GGA-PBEsol predicts that MnSO4 (C2/c) (remark: not the ground state) has a cell volume (Z = 4) of 321.8 Å³.

r²SCAN+U predicts that orthorhombic Mg14NiCrO16 (Pmmm) has a cell volume (Z = 1) of 299.8 Å³.